- (100) LaAg2Sb2 surface (No. 129): r²SCAN+rVV10 E_vac − E_F 4.27 eV
- non-crystalline SrTiO3, W_Ti center, mean over sites: HSE06 hybrid DFT (remark: this method failed its lab check; a learned potential made the glass) effective electron–electron correlation energy U (charge state +1) 0.50 eV, effective electron–electron correlation energy U (charge state 0) 0.48 eV
- HfAgGe (No. 139): r2SCAN meta-GGA partial DOS of Hf 5d states at E_F per eV and Hf atom 0.44, partial DOS of Ag 4d states at E_F per eV and Ag atom 0.045, partial DOS of Ge 4s states at E_F per eV and Ge atom 0.010, partial DOS of Ge 4p states at E_F per eV and Ge atom 0.13
- Au7Ga2 (P-62m): r2SCAN meta-GGA mean interband ε″ (800–2500 nm) 47
- P63/m LaBr3(10-10) on R-3m YOF(01-12): r²SCAN+rVV10 with HSE06 band edges valence band offset ΔE_v (positive if lower in the substrate) -0.275 eV, conduction band offset ΔE_c (positive if lower in the substrate) -2.53 eV
- HfZrO4 (No. 7), nearest-neighbor Ga_Hf–Al_Zr pair, an ordered alloy: HSE06 hybrid DFT (remark: the host may rearrange around Al_Zr–Ga_Hf(0)) (0/-2) CTL above the VBM 1.39 eV, (0/-2) CTL below the CBM 4.19 eV
- (100) Bi2OS2 surface (No. 129), outermost layer Bi2OS2, subsurface Bi2OS2, from the bulk band edges: HSE06 hybrid DFT valence band maximum below the vacuum level 5.27 eV
- Ru2CoAl3 (P4/mmm): PBEsol+DMFT largest paramagnetic-state d-shell local moment at long times 0.157 Bohr magnetons, maximum equal-time d-shell moment 1.381 Bohr magnetons, quasiparticle mass enhancement 1.253
- Ni2GaP, film, in (010) orientation,, about 8 Å thick (on the ordered crystal's own axes): DFT (PBEsol) E_vac − E_F 4.82 eV
- ScHfRh2 (No. 123): r2SCAN meta-GGA atomic volume 17.0 Å3/atom
- Ag2HgGeTe2S2 (Fmm2), (001) surface: r²SCAN+rVV10 surface energy per unit area 0.41 J/m²
- C24H28B2N16O2Sr (P-1): r²SCAN+rVV10 average electron effective mass 7.60 mₑ